Calculated properties

r2SCAN predicts that Ti₅Mn (space group P4/mmm) has a net magnetic moment μ of 0.00 μ_B/atom. r2SCAN+rVV10 gives Ca₃SnTe₄ (space group I4/mmm) a net magnetic moment μ of 0.00 μ_B/atom.